First-principles data

| compound | space group | theory | result |
|---|---|---|---|
| cubic La-In compound LaIn$_{3}$ | Pm$\bar{3}$m | GGA-PBEsol | unit cell volume 104.4 Å³; number of atoms in the cell 4; volume per atom 26.10 Å³ |
| tetragonal pentatitanium trisilicide (Ti$_{5}$Si$_{3}$) | I4/mcm | PET-OMat-S (machine-learned potential) | cell volume V 495.1 Å³; number of formula units Z 4 |